## Ag2Ga2TeSe3 in No. 5, valence-band holes
r²SCAN+SOC results
remark: The undoped crystal's own electrons and holes change the coefficient by 10 μV/K or more up to 10¹⁸ per cm³ at 900 K, and the second set's often at heavier doping and lower temperature too. Those values hang on the gap, and on giving electrons and holes the same relaxation time. r2SCAN usually makes a gap too narrow. HSE06 gives these bands a gap of 1.29 eV
highest power factor over relaxation time (300 K): 8.4 ×10¹⁰ W/(m K² s)
highest power factor over relaxation time (600 K): 23 ×10¹⁰ W/(m K² s)
highest power factor over relaxation time (900 K): 35 ×10¹⁰ W/(m K² s)